r2SCAN meta-GGA predicts that a single nickel impurity atom in titanium nitride (TiN) (remark: it replaces Ti; with a chemical potential of -2.86 eV for the replaced atom) has a heat of solution from its element of 1.40 eV. r2SCAN meta-GGA predicts that a single barium impurity atom in orthorhombic Ag<sub>3</sub>Sn (remark: it replaces Ag; with a chemical potential of 0.0 eV for the replaced atom) has a heat of solution from its element of 0.32 eV. r2SCAN meta-GGA predicts that a dilute Bi solute in Ag in Fm-3m (remark: it replaces Ag) has a heat of solution from its element of 0.53 eV, a heat of solution at saturation of 0.53 eV, a change of volume of 12.9 Å³ per solute atom and a strongest binding with a neighbouring vacancy of 0.26 eV. r2SCAN meta-GGA gives a dilute In solute in BaTiCuAs2 in I-4m2 (remark: it replaces Ti; with a chemical potential of -1.73 eV for the replaced atom) a heat of solution from its element of -0.08 eV. r2SCAN meta-GGA gives a dilute Ba solute in Mn2CoGe in Imm2 (remark: it replaces Mn; with a chemical potential of -0.17 eV for the replaced atom) a heat of solution from its element of 4.45 eV. r2SCAN meta-GGA predicts that a dilute Sb solute in FeB-type HfSi in Pnma (remark: it replaces Si; with a chemical potential of -0.93 eV for the replaced atom) has a heat of solution from its element of 1.12 eV. r2SCAN meta-GGA gives Al in dilute solid solution in Dy-Ni-Ga compound DyNi2Ga3 in P6/mmm (remark: it replaces Ga; with a chemical potential of -0.51 eV for the replaced atom) a heat of solution from its element of -0.75 eV. r²SCAN+rVV10 gives a single silicon impurity atom in rhombohedral Sb<sub>8</sub>Te<sub>9</sub> in R-3m (remark: it replaces Sb; with a chemical potential of -0.02 eV for the replaced atom) a heat of solution from its element of 0.61 eV. r2SCAN meta-GGA predicts that a dilute fluorine-for-sulfur substitution in hexagonal Nb<sub>3</sub>VS<sub>6</sub> in P6<sub>3</sub>22 (remark: with a chemical potential of -2.24 eV for the replaced atom) has a heat of solution from its element of -3.05 eV. r2SCAN meta-GGA gives a dilute boron-for-silicon substitution in α-zirconium monosilicide (remark: with a chemical potential of -1.24 eV for the replaced atom) a heat of solution from its element of -0.30 eV. r2SCAN meta-GGA predicts that a dilute Sb solute in ZrSi2 in Cmcm (remark: it replaces Si; with a chemical potential of -0.01 eV for the replaced atom) has a heat of solution from its element of 0.78 eV. r2SCAN meta-GGA predicts that a single palladium impurity atom in tetragonal TiVN<sub>2</sub> in P4/mmm (remark: it replaces V; with a chemical potential of -1.68 eV for the replaced atom) has a heat of solution from its element of 3.37 eV.